Q: What does r2SCAN with hybrid band edges give for an a-Al₀.₇Y₀.₃O₁.₅/3C-SiC gate stack (remark: a learned potential made the glass; this method failed its lab check)?
A: The conduction band discontinuity (Al₀.₇Y₀.₃O₁.₅ minus 3C-SiC) is 2.552 eV and the valence band discontinuity (barrier for holes from 3C-SiC into Al₀.₇Y₀.₃O₁.₅) is 1.806 eV.